Calculated properties

formula; symmetry; method; r2SCAN high-frequency relative permittivity
Bi3NbO7; P-1; r²SCAN; 5.21
wurtzite-derived Mg₂SbN₃; -; r²SCAN; 4.99
BaCdAsH; P4/nmm; r²SCAN; 8.46
AgAuO₂; P2₁/c; r²SCAN; 8.25